r2SCAN+rVV10 run on SrNb2Se4 [P21/m], (101) surface finished: surface formation energy = 0.68 J m⁻²
r2SCAN+rVV10 run on CdBeTe2 [Pna2_1], (1 2 0) slab finished: surface formation energy = 0.41 J m⁻²
r2SCAN+rVV10 run on BiNiSe [Pmn2_1], (1 1 0) slab finished: surface formation energy = 0.65 J m⁻²
r2SCAN run on YPd [Pnma], (0 0 1) slab finished: surface formation energy = 1.22 J m⁻²
r2SCAN run on Co3Ni2 [R-3m], (01-18) slab finished: surface formation energy = 2.42 J m⁻²
optB88-vdW run on K5HBr4 [I4/mmm], (1 1 0) slab, film thickness 13.0 Å (remark: doubtful: it includes the strain energy of another functional's geometry) finished: surface formation energy = 0.22 J m⁻²
r2SCAN run on RuOsSi4 [Cmce], (2 0 1) slab (remark: may be polar) finished: surface formation energy = 2.08 J m⁻²
r2SCAN run on Zr2As3Se [P4mm], (0 0 1) slab finished: surface formation energy = 0.59 J m⁻²
r2SCAN run on ScSn [Cmcm], (0 1 0) slab finished: surface formation energy = 0.75 J m⁻²
r2SCAN run on Sr2SbCl [R-3m], (0001) slab finished: surface formation energy = 0.28 J m⁻²
r2SCAN run on RbNa2NiO2 [I4/mmm], (101) surface, ending in half a plane of Rb over Na (remark: The ionisation energy lies outside the usual range, so it may be wrong) finished: surface formation energy = 0.43 J m⁻²
r2SCAN+SOC run on Zr2MoB6 [P6/mmm], (10-10) surface, 9.3 Å film (remark: doubtful: it includes the strain energy of another functional's geometry) finished: surface formation energy = 2.66 J m⁻²
r2SCAN run on Y2Ga7 [P-3m1], (11-20) slab finished: surface formation energy = 0.81 J m⁻²
r2SCAN run on AgCuIn2Te4 [I-42m], (1 0 0) slab, film thickness 9.5 Å finished: surface formation energy = 0.69 J m⁻²
r2SCAN run on chalcopyrite ZnGeP2 [I-42d], (1 1 6) slab finished: surface formation energy = 0.97 J m⁻²
r2SCAN run on KNa3 [P6_3/mmc], (10-10) slab finished: surface formation energy = 0.16 J m⁻²